Calculated properties

Crystal & Symmetry & Case & Theory & Remark & Result \\
\hline
argyrodite Cu7PSe6 & P213 & - & DFT-HSE06 & - & calculated direct gap E_g^dir 0.94 eV; calculated band gap including spin-orbit coupling 0.91 eV \\
Cd2MgTe3 & Cc & self-trapped hole (STH) & r2SCAN+rVV10 & no self-trapped carrier was found & polaron self-trapping energy 0.00 eV \\
VCoBiO5 & P-1 & - & r2SCAN+U & - & hole mass along an axis tilted 15° from [1−11] 2.4 mₑ; hole mass along an axis tilted 11° from [111] 3.6 mₑ; hole mass along an axis tilted 14° from [10−1] 7.4 mₑ \\
BaY2NiO5 & Immm & - & DFT-r2SCAN & - & K_0 146 GPa \\
LaPdSiN & P4/nmm & - & DFT-r2SCAN & - & real part ε_1 of the complex permittivity for 633 nm light 2.8; optical dielectric constant (imaginary part, 633 nm) 6.2 \\
ZrSc2O5 & Pnma & - & r2SCAN, of the electrons alone, at long wavelengths & - & birefringence 0.056; n 2.292 \\
Sr3CuPtO6 & C2/c & Nb substituting for Pt, 1 in 4 & HSE12 & not the ground state; doubtful & calculated max. energy gap near E_F 2.251 eV \\
TcSr3Na3O8 & R-3m & - & DFT-r2SCAN & - & electron mass m* in the basal (ab) plane 2.5 mₑ; effective mass of electrons along the crystallographic c axis 13 mₑ \\